Computed values

## 2H-CaGe$_{2}$
r²SCAN results
permittivity at 633 nm (ε1): 21
permittivity at 633 nm (ε2): 11

## tetragonal Sc$_{2}$Ni$_{9}$Sn [No. 123]
r²SCAN results
permittivity at 633 nm (ε1): -6.7
permittivity at 633 nm (ε2): 28